{"compound": "NaBaBi(BO3)2", "space_group": "P-1", "method": "r²SCAN+rVV10", "formation enthalpy [eV/atom]": -2.4}